Computed values

According to HSE, Eu<sub>2</sub>MgVO<sub>6</sub> (europium magnesium vanadium oxide) (C2/m) has a theoretical direct band gap of 0.61 eV. According to r2SCAN+rVV10 with HSE06 band edges, Te vacancy in Y2Te3 (R-3m) (site 6c at 0 0 0.22, in the growth that favours it most) (remark: further charges may be stable) has a defect formation energy at mid-gap of 2.61 eV. At the r2SCAN+rVV10 with HSE06 band edges level, a N<sub>S</sub> center in stibnite diantimony trisulfide (Pnma) (site 4c at 0.38 0.25 0.56, in the growth that favours it most) shows a formation energy (charge +3, Fermi level at VBM) of 1.41 eV, a formation energy (charge +2, Fermi level at VBM) of 1.78 eV and a formation energy (charge -1, Fermi level at VBM) of 3.22 eV. At the r2SCAN and r2SCAN+rVV10 level, Bi<sub>4</sub>MgTe<sub>7</sub> (bismuth magnesium telluride) (P-3m1) shows a high-frequency dielectric constant of 19.3, a lattice contribution to the static dielectric constant of 39.2, a n of 4.39, a birefringence of 0.746, a below-gap reflectance of 0.395 and an electronic polarizability α<sub>e</sub> of 82.6 Å³ per formula unit. At the r2SCAN with HSE06 band edges level, F on Te's site in RuAsTe (P21/c) (in the growth that favours it most) (remark: further charges may be stable) shows a formation energy (charge +1, Fermi level at VBM) of 0.96 eV, a formation energy (charge 0, Fermi level at VBM) of 2.31 eV and a formation energy (charge -1, Fermi level at VBM) of 3.76 eV. According to r2SCAN+rVV10, Ca<sub>5</sub>Sb<sub>2</sub>Te<sub>2</sub> (Cmce) has a √⟨u_a²⟩ of Te at 298 K of 0.090 angstrom, an RMS atomic displacement (Te, b axis, 298 K) of 0.123 angstrom and a root-mean-square displacement of tellurium along the c axis at 298 K of 0.128 angstrom. At the HSE level, the (10-12) surface of CaZn2Sb2 (P-3m1) (ending in Sb over Zn, from the bulk band edges) shows a VBM depth below vacuum of 4.40 eV. According to r²SCAN, TiWP (P-62m) has a stiffness coefficient c<sub>11</sub> of 403 GPa, a stiffness coefficient c<sub>12</sub> of 183 GPa, a stiffness coefficient c<sub>13</sub> of 147 GPa, a stiffness coefficient c<sub>33</sub> of 358 GPa and a stiffness coefficient c<sub>44</sub> of 140 GPa. At the r²SCAN level, La<sub>2</sub>Zn<sub>4</sub>Ga<sub>3</sub>Si (lanthanum zinc gallium silicide) (P-4m2) shows a N(E<sub>F</sub>) of 0.30 per eV per atom. At the r2SCAN+U level, RbVF4·2H2O (C2/c) shows a gravimetric heat capacity at constant volume (298 K) of 0.753 J/g·K. At the r²SCAN level, a TiNi contact on Ge (111) shows a γ<sub>int</sub> of 0.04 J/m². According to r²SCAN, Li<sub>2</sub>ScCl<sub>5</sub> (lithium scandium chloride) (Cmcm) has a hole mass parallel to the c-axis of 1.1 m_0, a hole effective mass along the b axis of 2.1 m_0 and a hole effective mass along a of 10 m_0. At the r²SCAN level, Hf5Sn4 (P63/mcm) shows a plasma energy of 3.08 eV, an rms Fermi velocity ⟨v_F²⟩^(1/2) of 4.31 ×10⁵ m/s, a ρλ of 23.2 ×10⁻¹⁶ Ω m², a minimum plasma frequency of 2.54 eV, a maximum Drude plasma frequency of 3.95 eV and a resistivity–mean free path product along the best axis of 15.2 ×10⁻¹⁶ Ω m². At the r2SCAN+rVV10 level, CsCeSiSe4 (P212121) shows an incompressibility of 22 GPa. At the HSE level, SrSn2F11 (Cmmm) shows a theoretical direct band gap of 4.48 eV and a theoretical band gap in the presence of spin-orbit coupling of 4.48 eV. According to rev-vdW-DF2, ScRhAgAu intermetallic (Pmmm) has an electronic density of states near the Fermi level (within about 0.2 eV) of 0.134 states/eV per atom.